Simulation summary

[DFT (r2SCAN)] HfVGe in I4/mmm: field gradient Vzz (Hf) = -9.95 ×10²¹ V/m², field gradient's asymmetry (Hf) = 0.00, quadrupole coupling size (Hf) = 811 MHz, highest NQR line (Hf) = 174 MHz, field gradient Vzz (V) = -1.39 ×10²¹ V/m², field gradient's asymmetry (V) = 0.45